Q: What does r2SCAN+D3(BJ) give for a sheet of VSe2H (two layers, turned 180°, Se over Se)?
A: The binding energy per unit area between the two layers is 0.331 J m-2.